Computed values

Zr₂AgZn (space group Pmm2, orthorhombic) by r²SCAN => conventional cell volume (Z = 1) 76.49 Å³, volume per atom 19.12 Å³
Mn₃SiC (space group R-3m, rhombohedral) by r²SCAN => cell volume (hexagonal axes) 181.2 Å³, number of formula units Z 3, volume per atom 12.08 Å³